Calculated properties

According to DFT (LDA), Al2CuAg (Pmmm) has a unit cell volume of 56.92 Å³, a number of formula units Z of 1 and a volume per atom of 14.23 Å³.

At the SevenNet-0 (machine-learned potential) level, Mg12Rb2CsAs9 (Cmmm) shows a unit-cell volume (48 atoms) of 1292 Å³ and a volume per atom of 26.92 Å³.

At the r²SCAN+rVV10 level, TaCuF8 (P-1) shows a unit-cell volume of 262.8 Å³, a number of formula units Z of 2 and a volume per atom of 13.14 Å³.

At the MACE-MPA-0 (machine-learned potential) level, ZnHgS2 (R3m) shows a cell volume V (hexagonal axes) of 282.1 Å³ and a number of formula units Z of 3.